DFT results

Q: What does r2SCAN+rVV10, harmonic give for Au1 K6 Na1 Se3 in P63mc (element: K)?
A: The ratio of the lowest phonon gap's upper edge to its lower (1 if there is no gap) by r2SCAN is 1.21, the zero-point energy by r2SCAN is 19.1 meV per atom, the vibrational entropy at 298 K by r2SCAN is 507 J/(mol K), the mean frequency of K's vibrations by r2SCAN is 104 cm⁻¹, the mean force constant of K by r2SCAN with dispersion forces is 29 N/m and the root-mean-square displacement of K along one axis at 0 K by r2SCAN is 0.0699 Å.

Q: What does PBEsol, harmonic give for Be1 F6 K2 V1 in Fm-3m (element: Be)?
A: The zero-point energy by PBEsol is 47.4 meV per atom, the vibrational entropy at 298 K by PBEsol is 245 J/(mol K), the harmonic heat capacity at 298 K by PBEsol is 216 J/(mol K), the mean frequency of Be's vibrations by PBEsol is 362 cm⁻¹ and the root-mean-square displacement of Be along one axis at 298 K by PBEsol is 0.125 Å.